Ag2HgSiSeS3 (Cm) by r2SCAN+rVV10 -> magnetic moment per formula unit 0.00 μB